Simulation summary

With r²SCAN+rVV10, we obtain for Ni3PdSb3 (Cmcm) a mass density of 9.32 g cm⁻³, an energy relative to competing phases of 64 meV/atom, an atomisation energy per atom of 4.17 eV atom⁻¹ and an electronic DOS g(E$_{F}$) of 0.50 per eV per atom. With DFT (r2SCAN), we obtain for Zn2Co3O8 (P4332) a mass density of 5.51 g cm⁻³, an energy relative to competing phases of 90 meV/atom and an atomisation energy per atom of 4.32 eV atom⁻¹. With DFT (r2SCAN), we obtain for Mn2FeGe3 (P212121) a mass density of 7.75 g cm⁻³, an energy relative to competing phases of 123 meV/atom, an atomisation energy per atom of 3.80 eV atom⁻¹ and an electronic DOS g(E$_{F}$) of 0.56 per eV per atom. With DFT (r2SCAN), we obtain for Sc$_{3}$Ga$_{5}$O$_{12}$ (scandium gallium oxide) (Pm) a mass density of 4.89 g cm⁻³, an energy relative to competing phases of 10 meV/atom and an atomisation energy per atom of 5.76 eV atom⁻¹. Calculations on Sc$_{2}$ZrCo$_{4}$Ge$_{4}$ (scandium zirconium cobalt germanide) (Immm) with DFT (r2SCAN) yield a mass density of 7.09 g cm⁻³. Calculations on Sc2Rh3Sn (P-3m1) with DFT (r2SCAN) yield a mass density of 8.70 g cm⁻³. With r²SCAN+rVV10, we obtain for amorphous hafnium silicon niobium oxide (Hf₀.₅₂Si₀.₃₉Nb₀.₀₉O₂.₀₄₅) (remark: a learned potential made the glass) a ρ of 5.884 g cm⁻³, a modulus of elasticity of 95.366 GPa, an average cation CN of 5.196, a mean bond length ⟨d⟩ of 1.942 Å and a formation energy per atom (E$_{form}$) of -3.303 eV atom⁻¹. Calculations on BaCaMgTe3 (Pnma) with DFT (r2SCAN) yield a mass density of 4.57 g cm⁻³, an energy relative to competing phases of 27 meV/atom and an atomisation energy per atom of 3.78 eV atom⁻¹. With vdW-DF3-opt2, we obtain for tungsten disulfide (P-62c) a mass density of 7.36 g cm⁻³ and an energy relative to competing phases of 14 meV/atom. In the lab, WS2 (C7, P63/mmc) shows a density of 7.5 g/cm³. With DFT (r2SCAN), we obtain for intermetallic SrLaGa$_{3}$ (Cmcm) a mass density of 5.44 g cm⁻³, an energy relative to competing phases of 70 meV/atom, an atomisation energy per atom of 3.47 eV atom⁻¹ and an electronic DOS g(E$_{F}$) of 0.66 per eV per atom. With r²SCAN+rVV10, we obtain for CsZr$_{2}$As$_{3}$O$_{12}$ (R-3c) a mass density of 4.14 g cm⁻³, an energy relative to competing phases of -35 meV/atom and an atomisation energy per atom of 5.44 eV atom⁻¹. With DFT (r2SCAN), we obtain for Ta$_{4}$Nb$_{2}$C$_{3}$ (tantalum niobium carbide) (P3m1) a mass density of 12.54 g cm⁻³, a ⟨d$_{NN}$⟩ of 2.190 Å, a unit-cell parameter a of 3.118 Å, a lattice parameter c of 14.87 Å and an average distance from the Nb site to its 3 nearest neighbors of 2.201 Å. Calculations on Ge₄SSeTe₂ (R3m) (R3m-type order, 10% pairs of dissimilar atoms) with DFT (r2SCAN) yield a mass density of 5.450 g cm⁻³, a ⟨d$_{NN}$⟩ of 2.697 Å, a unit-cell parameter a of 4.027 Å and a lattice parameter c of 85.51 Å. With a learned potential, we obtain for amorphous La54Si46 oxynitride with 8% N a ρ of 4.813 g cm⁻³, an atomic density of 67.554 atoms/nm³ and an average cation coordination of 5.795. Calculations on amorphous Si67Ca33 oxide with r²SCAN+rVV10 (remark: a learned potential made the glass) yield a ρ of 2.645 g cm⁻³, a modulus of elasticity of 72.314 GPa, an average cation CN of 4.625, a mean bond length ⟨d⟩ of 1.939 Å and a formation energy per atom (E$_{form}$) of -3.127 eV atom⁻¹. With DFT (r2SCAN), we obtain for a-FeCoB (atomic ratio Fe:Co:B = 79:7:14) (remark: a learned potential made the glass; some cells are partly ordered) a ρ of 7.52 g cm⁻³. Calculations on PdRe$_{2}$O$_{8}$ (palladium rhenium oxide) (Aea2) with vdW-DF3-opt2 yield a mass density of 5.93 g cm⁻³. Calculations on HfTiN$_{2}$ (hafnium titanium nitride) (P6$_{3}$/mmc) with DFT (PBEsol) yield a mass density of 10.21 g cm⁻³, an energy relative to competing phases of 51 meV/atom and an electronic DOS g(E$_{F}$) of 0.29 per eV per atom. Calculations on BaAg$_{3}$F$_{12}$ (barium silver fluoride) (R-3c) with DFT (r2SCAN) (remark: elastically unstable) yield a mass density of 4.94 g cm⁻³. With DFT (r2SCAN), we obtain for Co5PdPt2 (R3m) a mass density of 12.84 g cm⁻³, a ⟨d$_{NN}$⟩ of 2.531 Å, a unit-cell parameter a of 2.636 Å, a lattice parameter c of 51.02 Å and an average distance from the Pt site to its 12 nearest neighbors of 2.733 Å. Calculations on glassy Al$_{35.3}$Ti$_{3.9}$O$_{60.8}$ with r²SCAN+rVV10 (remark: a learned potential made the glass) yield a ρ of 3.267 g cm⁻³, a modulus of elasticity of 158.102 GPa, an average cation CN of 4.725, a mean bond length ⟨d⟩ of 1.826 Å and a formation energy per atom (E$_{form}$) of -3.224 eV atom⁻¹. Calculations on HgBe4Te5 (I-4m2) with r²SCAN+rVV10 yield a mass density of 5.87 g cm⁻³, an energy relative to competing phases of 33 meV/atom and an atomisation energy per atom of 3.23 eV atom⁻¹. Calculations on BiGeTe$_{3}$ (R-3) with r²SCAN+D4 yield a mass density of 6.41 g cm⁻³ and an energy relative to competing phases of -35 meV/atom. Calculations on LaAgSb (lanthanum silver antimonide) (P6$_{3}$/mmc) with DFT (r2SCAN) yield a mass density of 7.451 g cm⁻³, a ⟨d$_{NN}$⟩ of 2.974 Å, a unit-cell parameter a of 4.716 Å, a lattice parameter c of 17.05 Å and an average distance from the Ag site to its 7 nearest neighbors of 2.987 Å. Calculations on CuInO (P4/nmm) with DFT (r2SCAN) yield a mass density of 8.19 g cm⁻³, an energy relative to competing phases of 260 meV/atom and an atomisation energy per atom of 3.83 eV atom⁻¹. Calculations on MoBe4 (I4/mmm) with DFT (r2SCAN) yield a mass density of 4.78 g cm⁻³, an energy relative to competing phases of 80 meV/atom, an atomisation energy per atom of 4.31 eV atom⁻¹ and an electronic DOS g(E$_{F}$) of 0.07 per eV per atom. Calculations on intermetallic LaGa$_{2}$Al$_{2}$ (I4/mmm) with DFT (r2SCAN) yield a mass density of 5.45 g cm⁻³, an energy relative to competing phases of -17 meV/atom, an atomisation energy per atom of 3.91 eV atom⁻¹ and an electronic DOS g(E$_{F}$) of 0.46 per eV per atom. Calculations on AuAl$_{5}$Si$_{4}$ (gold aluminum silicide) (Pm) with DFT (r2SCAN) yield a mass density of 3.85 g cm⁻³, an energy relative to competing phases of 185 meV/atom, an atomisation energy per atom of 3.96 eV atom⁻¹ and an electronic DOS g(E$_{F}$) of 0.21 per eV per atom. With DFT (r2SCAN), we obtain for HoRh3B (Pm-3m) a mass density of 11.18 g cm⁻³, an energy relative to competing phases of -53 meV/atom and an electronic DOS g(E$_{F}$) of 0.62 per eV per atom. Calculations on intermetallic Rh$_{6}$BeAl$_{5}$ (P4/mmm) with DFT (r2SCAN) yield a mass density of 8.24 g cm⁻³, an energy relative to competing phases of -5 meV/atom, an atomisation energy per atom of 5.63 eV atom⁻¹ and an electronic DOS g(E$_{F}$) of 0.15 per eV per atom. With r²SCAN+rVV10, we obtain for glassy As$_{2}$Te$_{3}$ (remark: a learned potential made the glass) a ρ of 5.37 g cm⁻³. Calculations on Cu3Cd2Zn2Al3Te8Se2 (P1) with DFT (r2SCAN) yield a mass density of 5.39 g cm⁻³, an energy relative to competing phases of 29 meV/atom and an atomisation energy per atom of 3.06 eV atom⁻¹.